| Crystal | Symmetry | Method | Inverse volume compressibility [GPa] |
|---|---|---|---|
| vanadium tungsten oxide (VWO₄) | Cmmm | r²SCAN+U | 238 |
| SbBO₃ | P2₁/c | r²SCAN+rVV10 | 35.0 |
| Mg2TaNb2O8 | P-1 | DFT (r2SCAN) | 173 |
| Sr₂(PO₄)I | P2₁/c | DFT (r2SCAN) | 30.3 |